Simulation summary

CrH2 (I4/mmm) | DFT-PBEsol | unit-cell volume (Z = 2): 33.90 Å³
Sc4Al3N7 (R-3m) | MACE-MPA-0+D3(BJ) (machine-learned potential) | unit-cell volume (hexagonal axes, Z = 3): 418.6 Å³ | volume per atom: 9.966 Å³
Sc2CuSiN4 (P-6m2) | PET-OMat-S (machine-learned potential) | unit-cell volume: 94.41 Å³ | number of formula units Z: 1
iron trialuminide (FeAl3) (P4_2/mnm) | DFT-PBEsol | unit-cell volume (Z = 4): 243.9 Å³
SnGe2Si2 (Cm) | optPBE-vdW | unit-cell volume: 494.8 Å³ | number of formula units Z: 4
copper zirconate (CuZrO3) (P2_1) | DFT-r2SCAN | unit-cell volume: 450.0 Å³ | number of atoms in the cell: 40 | volume per atom: 11.25 Å³
Sc5Bi4Te (I4/mmm) | DFT-PBEsol | unit-cell volume (Z = 2): 517.4 Å³ | volume per atom: 25.87 Å³
InAlNSb (P3m1) | DFT-PBEsol | unit-cell volume (4 atoms): 85.42 Å³
NaCl-type silver iodide | DFT-PBE | unit-cell volume: 234.4 Å³ | number of formula units Z: 4
Si4C12ClF15 (P3) | r2SCAN+rVV10 | unit-cell volume: 870.4 Å³ | number of atoms in the cell: 64
AuCd2 (Fm-3m) | DFT-PBE | unit-cell volume: 284.9 Å³ | number of atoms in the cell: 12
ReSnS2Se2 (P3m1) | rev-vdW-DF2 | unit-cell volume (Z = 1): 128.8 Å³ | volume per atom: 21.47 Å³
MgLu2SiSe6 (R-3) | DFT-r2SCAN | unit-cell volume (hexagonal axes): 721.4 Å³ | number of atoms in the cell: 30
LiAgAl2Se4 (I-4) | HSE06+D3 | unit-cell volume: 364.0 Å³ | number of atoms in the cell: 16 | volume per atom: 22.75 Å³
Pb2SiC (P3m1) | DFT-r2SCAN | unit-cell volume (8 atoms): 170.8 Å³
LiNi2AsP (Cmcm) | SOGGA11 | unit-cell volume (20 atoms): 288.2 Å³
Au2TiF6 (P-31m) | DFT-r2SCAN | unit-cell volume (Z = 1): 124.6 Å³
Ba2OTe (P4/nmm) | PET-OMAD-S (machine-learned potential) | unit-cell volume (Z = 2): 250.0 Å³
Sc2CF2 (R-3m) | SevenNet-l3i5+D3(BJ) (machine-learned potential) | unit-cell volume (hexagonal axes): 191.3 Å³ | number of formula units Z: 3 | volume per atom: 12.75 Å³
Sb4Se3Te3 (C2/m) | rev-vdW-DF2 | unit-cell volume: 598.3 Å³ | number of formula units Z: 2
MgTaVCoIr2Sb3 (Cm) | DFT-r2SCAN | unit-cell volume (18 atoms): 336.1 Å³ | volume per atom: 18.67 Å³
RbCd2BO3Br2 (R32) | DFT-PBEsol | unit-cell volume (hexagonal axes): 722.9 Å³ | number of atoms in the cell: 27
KTiCd5 (P4/nmm) | DFT-r2SCAN | unit-cell volume: 370.2 Å³ | number of formula units Z: 2 | volume per atom: 26.44 Å³
SnSiO4 (F-43m) | MACE-MPA-0 (machine-learned potential) | unit-cell volume: 550.3 Å³ | number of formula units Z: 4